Simulation summary

| compound | symmetry | theory | L* (CIELAB colour) | a* value | yellowness (b*) | chroma in the CIE L*a*b* colour space |
|---|---|---|---|---|---|---|
| orthorhombic Y$_{3}$Ni$_{4}$In$_{4}$ | Immm, #71 | r2SCAN | 79 | 0.00 | -2 | 2 |
| tetragonal CaCrNiP$_{2}$ | I$\bar{4}$m2, #119 | r2SCAN | 72 | -2 | 6 | 7 |
| orthorhombic ScNiIr | Imma, #74 | r2SCAN | 84 | 0.00 | 2 | 2 |
| trigonal Gd$_{3}$N$_{2}$S | P$\bar{3}$m1, #164 | r2SCAN | 44 | 2 | -16 | 16 |
| trigonal RhPtSn$_{2}$ | P$\bar{3}$m1, #164 | r2SCAN | 79 | 5 | 6 | 8 |
| AlIrSrSi2 | I-4m2, no. 119 | r2SCAN | 75 | 3 | 2 | 3 |
| tetragonal WPd$_{12}$Al$_{3}$ | P4/mmm, #123 | r2SCAN | 83 | 3 | 1 | 3 |
| CaMg2Au2Al2 | R-3m | r2SCAN | 73 | 17 | -1 | 17 |
| tetragonal Sr$_{2}$Au$_{3}$Al$_{4}$Ge | P$\bar{4}$m2, #115 | r2SCAN | 79 | 2 | 2 | 3 |
| monoclinic Y$_{3}$Al$_{4}$Sn$_{2}$ | C2/m, #12 | r2SCAN | 79 | 1 | 5 | 5 |
| monoclinic Ti$_{4}$IrZn | C2/m, #12 | r2SCAN | 82 | -2 | 7 | 8 |
| orthorhombic CaMg$_{4}$Cu | Pmma, #51 | r2SCAN | 92 | -1 | 0.00 | 1 |
| MgIn5 | C2/m | r2SCAN | 96 | 0.00 | 0.00 | 0.00 |
| tetragonal Sc$_{4}$Co | I4$_{1}$/amd, #141 | r2SCAN | 76 | 0.00 | 1 | 1 |
| tetragonal PdAg$_{2}$Zn | P4/mmm, #123 | r2SCAN | 84 | 1 | 9 | 9 |
| orthorhombic Zr$_{4}$RhAg | Cmmm, #65 | r2SCAN | 82 | 1 | 3 | 3 |
| cubic CaAcZnGa | F$\bar{4}$3m, #216 | r2SCAN | 84 | -1 | -5 | 5 |
| tetragonal Ti$_{2}$CuZn | P4/mmm, #123 | r2SCAN | 75 | -3 | -1 | 3 |
| ZrCu2Zn | Fm-3m | r2SCAN | 69 | 11 | -1 | 11 |
| Zr2WZn | P4/mmm | r2SCAN | 74 | 2 | -3 | 4 |
| orthorhombic Sc$_{5}$Ru$_{6}$Al | Immm, #71 | r2SCAN | 65 | 3 | -9 | 9 |
| Cu6AmO8Cl | Fm-3m | r²SCAN+U | 54 | 1 | -1 | 1 |
| orthorhombic Ca$_{3}$Ni$_{2}$P$_{3}$ | Cmcm, #63 | r2SCAN | 61 | 2 | 2 | 3 |
| cubic PdPtCuGe | F$\bar{4}$3m, #216 | r2SCAN | 76 | 5 | 17 | 17 |
| LaPd4Ga6 | P-6m2 | r2SCAN | 83 | 2 | 11 | 11 |
| BaPdSn4 | Cmcm | r2SCAN | 85 | 2 | 2 | 3 |
| tetragonal Zr$_{4}$RhZn | P4/mmm, #123 | r2SCAN | 82 | 0.00 | 2 | 2 |
| cubic NdMgNi$_{4}$H$_{7}$ | F$\bar{4}$3m, #216 | r2SCAN | 66 | 12 | 2 | 12 |
| monoclinic NaRuO$_{2}$ | C2/m, #12 | r2SCAN | 44 | 7 | -14 | 15 |
| orthorhombic TiNb$_{5}$Rh$_{6}$ | Immm, #71 | r2SCAN | 80 | 2 | 3 | 4 |
| Mn$_{3}$SnN antiperovskite | - | r2SCAN | 76 | 1 | 9 | 9 |
| tetragonal NbRhIrGa | I$\bar{4}$m2, #119 | r2SCAN | 78 | 0.00 | -3 | 3 |